Simulation summary

ordered Ge0.625Si0.375 (R3m) by GFN1-xTB (tight binding) (remark: without LO-TO splitting) -> highest-frequency Γ mode without LO–TO splitting 330 cm^-1